Computed values

With r²SCAN+U+V, we obtain for hexagonal MnTe (element: Mn) a mean r2SCAN linear-response U of 4.64 eV and an average metal–ligand intersite Hubbard V from linear response (r2SCAN) of 0.12 eV. Calculations on CrV(BO₃)₂ (space group #148) with DFT-PBE yield an E_form of -2.23 eV per atom.